DFT results

r2SCAN gives barium calcium carbonate (No. 150) (at T = 300 K) an isotopically pure lattice thermal conductivity of 1.5 W/(m K), a lattice thermal conductivity in 100 nm grains of 1.3 W/(m K) and an isochoric heat capacity of 2.02 MJ/(m³ K).